[r2SCAN] Ca2Ir3PdGe4 (P-4m2): conventional cell volume = 181.4 Å³, number of formula units Z = 1
[PBEsol] tantalum molybdenum carbide (TaMo₃C₄) (Pm3̄m): volume of the unit cell = 82.90 Å³, number of atoms in the cell = 8
[r2SCAN+rVV10] barium calcium uranium sulfide (Ba₃CaU₂S₉) (P3̄m1): volume of the conventional unit cell (Z = 1) = 419.8 Å³
[r2SCAN] mercury rhodium tantalum oxide (Hg₂RhTaO₆) (R3̄): unit cell volume (hexagonal axes, 30 atoms) = 357.6 Å³
[HSE06] YCo2SiAs (I4mm): unit-cell volume (10 atoms) = 150.6 Å³
[r2SCAN] yttrium scandium aluminum nitride (YSc₂Al₂N₅) (R3̄m): unit cell volume (hexagonal axes) = 322.7 Å³, number of formula units Z = 3
[r2SCAN+U] magnesium iron ruthenium oxide (Mg₂FeRuO₆) (R3): cell volume V (hexagonal axes) = 307.2 Å³, number of formula units Z = 3
[r2SCAN+rVV10] zinc indium sulfide (ZnIn₂S₄) (R3m): volume of the conventional unit cell (hexagonal axes, 42 atoms) = 953.4 Å³, volume per atom = 22.70 Å³
[MS2] pyrochlore La₂Hf₂O₇: cell volume (88 atoms) = 1235 Å³, volume per atom = 14.03 Å³
[r2SCAN+rVV10] rubidium bismuth telluride (Rb₆Bi₇Te₁₄) (P3̄m1): unit-cell volume = 1020 Å³, number of formula units Z = 1, volume per atom = 37.77 Å³
[MACE-MPA-0 (machine-learned potential)] awaruite (Ni₃Fe): unit cell volume (Z = 1) = 44.64 Å³
[LDA] lead tin zinc telluride (PbSn₂ZnTe₄) (C2/m): volume of the unit cell = 465.6 Å³, number of formula units Z = 2